We ran r2SCAN+rVV10 on C2H6ClN5O4 (space group P-1) and found that its hole mass 10° off the a-axis is 8.0 m_0 and its hole effective mass at 16° from the normal to the ab plane is 27 m_0.
We ran r2SCAN+U on Ca2MnTaO6 (calcium manganese tantalum oxide) (space group P-1) and found that its hole mass 14° off the a-axis is 3.3 m_0, its hole effective mass at 2° from the normal to the ab plane is 8.3 m_0 and its effective hole mass at 14 degrees from the direction perpendicular to the a–c plane is 21 m_0.